DFT results

Compound  Space group  Case  Theory  Remark  Result  measured
SnTi5N  No. 71  -  r2SCAN  -  states at Fermi level with spin-orbit coupling 0.51 per eV per atom  -
Sc2MgSiS6  No. 148  -  HSE06  -  calculated smallest direct gap 2.405 eV; shear modulus (Hill average) 35.62 GPa; Young's modulus (Hill average) 91.54 GPa; elastic constant C11 117.5 GPa; elastic constant C12 45.18 GPa; elastic constant C13 44.77 GPa  -
hexagonal Ga2S3  -  H in an interstitial position (H(i))  HSE06  -  transition level above valence band (+1/-1) 2.11 eV; transition level below conduction band (+1/-1) 0.81 eV  -
YSiB  P-6m2  -  r²SCAN, from the Fermi surface  -  mean plasma frequency 3.66 eV  -
ordered Zr2Te2.5Se0.5  No. 12  -  r²SCAN+rVV10  -  reflectance (450 nm) 30 %; reflectance (550 nm) 48 %; reflectance (633 nm) 52 %; reflectance (650 nm) 54 %  -
GaCr4GeC2  No. 194  double counting: fixed, bands: pbesol, kelvin: 600  PBEsol+DMFT at 600 K with a fixed double counting  -  magnetic ions' share of the states at the poorer edge of the gap by DMFT, taken as 0 if there is no gap or a wide band sets it 0.00 %  -
WInN3  No. 26  under biaxial strain of +1% in the (001) plane  r²SCANh  -  calculated band gap 1.76 eV  -
Cr3B7O13I boracite  -  -  r²SCAN+U  -  Curie Weiss temperature -137 K  -
Cmcm CaSO4(010) on I4/mmm Ca2ZnN2(001)  -  -  r²SCAN+rVV10  -  work of separation 0.61 J/m²; shortest distance across 2.40 Å; interface dipole 0.77 eV  -
Li3PtNb2  No. 25  -  PBEsol  -  formation energy 0.15 eV/atom  -
AuCuIn2Si4  P3m1  -  BLYP  doubtful  density of states within about 0.2 eV of the Fermi level 0.440 states/eV per atom  -
Ta4Mo3Fe  Pmmm  -  r2SCAN  -  elastic constant (C44) 131 GPa; elastic constant (C55) 74.4 GPa; elastic constant (C66) 79.8 GPa  -
Ga2ZnSc3  No. 123  -  r2SCAN  -  bulk modulus 84 GPa  -
Ge  -  Mo migration by the interstitial mechanism, diamond-cubic, charge +1, unpaired electrons: 1  RPA+ on HSE06's orbitals  The search reached its limit of time before it had tried every likely hop, so a lower path is likelier than usual; The program warned of excitonic_instability at the lowest form or on the highest hop, so an electronic state may not be the lowest; If the spin changes on the way, to 3 unpaired electrons, the barrier in r2SCAN could be as low as 0.68 eV; If the spin changes on the way, to 5 unpaired electrons, the barrier in r2SCAN in the smaller cell could be as low as 0.83 eV; The program warned of gap_may_close  migration barrier (in all three dimensions) 1.23 eV  -
Y2Cu2GeSi  P-6m2  -  r2SCAN  -  resistivity times mean free path along worst axis 75.9 ×10⁻¹⁶ Ω m²  -
CuSr2O2I2  No. 139  -  r²SCAN+rVV10  -  distance to the next valence band of its spin 0.28 eV  -
Al4Au3PdSr2  No. 115  -  r2SCAN  -  interband ε2 (0.5 eV) 71; interband ε2 (0.75 eV) 63; interband ε2 (1 eV) 46; interband ε2 (1.25 eV) 25; interband ε2 (1.5 eV) 18; interband ε2 (2 eV) 15  -
AgInGaBi  F-43m  -  r2SCAN  -  electrons per atom (filled shells, Ag 4d) 9.8; band centre from the Fermi level (filled shells, Ag 4d) -5.09 eV; electrons per atom (filled shells, In 5s) 1.5; band centre from the Fermi level (filled shells, In 5s) -4.77 eV; electrons per atom (filled shells, In 5p) 1.7; band centre from the Fermi level (filled shells, In 5p) -4.03 eV  -
YbPO4  No. 141  -  vdW-DF3-opt2  -  magnetic moment 0.17 μB/atom  -
LiTcO4·3H2O  No. 186  CB electrons  HSE06+SOC  The electrons are so heavy that they may hop rather than move in bands, which the calculation assumes  Seebeck coefficient at 300 K (doping 1e+18 per cm³) -890 μV/K; Seebeck coefficient at 300 K (doping 1e+19 per cm³) -691 μV/K; Seebeck coefficient at 300 K (doping 1e+20 per cm³) -493 μV/K; Seebeck coefficient at 300 K (doping 1e+21 per cm³) -293 μV/K  -
FeSe2  No. 61  -  r²SCAN+rVV10  -  density 7.37 g/cm³; energy above competing phases 23 meV/atom; cohesive energy 3.76 eV/atom  FeSe2 (ferroselite, Pnnm): density = 7.2 g/cm³ (directly measured, natural mineral)
NiSrH3  No. 221  (211)-oriented surface, spin-paired calculation  r2SCAN  -  work function 2.66 eV  -
Cu2Lu2Sr2SeS5  No. 8  -  r2SCAN  -  calculated band gap 1.47 eV  -
Ca4LaIn5  P4/mmm  -  r2SCAN  metallic, and in good metals electrons carry most of the heat  bulk over shear modulus 1.85; longitudinal sound speed 3.71 km/s; transverse sound speed 2.08 km/s; mean sound speed 2.32 km/s; Debye temperature 225 K; minimum lattice thermal conductivity 0.47 W/(m K)  -
V2TaSiC4  No. 156  under biaxial strain of +1% in the (10-10) plane  HISS  -  density of states within about 0.2 eV of the Fermi level 0.383 states/eV per atom; energy relative to the unstrained cell 3.064 meV/atom; mean in-plane stress, positive in tension 4.178 GPa  -
Pt4CrCa2Ge3  No. 115  -  r2SCAN  -  largest spin moment within a sphere 3.26 μB  -
Ca2YTaO6  I4/m  -  r2SCAN  -  gap slope with pressure 6.2 meV/GPa; calculated gap slope with log volume -0.92 eV; calculated least direct gap slope with log volume -0.53 eV; hydrostatic bulk modulus 149 GPa  -
WZr4C4  No. 87  -  r2SCAN  -  magnetic moment 0.00 μB/atom  -
antiperovskite SnY3C  -  -  Eliashberg theory (on r²SCAN's linear response, with PBEsol's spin-orbit correction)  -  Sommerfeld coefficient γ in r2SCAN, with any correction for spin-orbit coupling 6.62 mJ/(mol K²); superconducting temperature by anisotropic Eliashberg theory in r2SCAN, with any correction for spin-orbit coupling 0.0 K; electron-phonon coupling λ 0.27; superconducting temperature by isotropic Eliashberg theory 0.0 K; product of λ and the phonons' mean square energy in r2SCAN, with any correction for spin-orbit coupling 180 meV²; logarithmic mean energy of the phonons that couple in r2SCAN, with any correction for spin-orbit coupling 18.3 meV  -
CdBePo2  No. 31  -  PET-MAD-S 1.6 (machine-learned potential)  -  volume 30.9 Å³/atom  -
HfSnSe4  P-3m1  -  HSE06+D3  -  formation energy -0.99 eV/atom  -
InRbH2  No. 62  -  r2SCAN  -  energy above hull 12 meV/atom; cohesive energy 2.18 eV/atom; density 3.75 g/cm³  -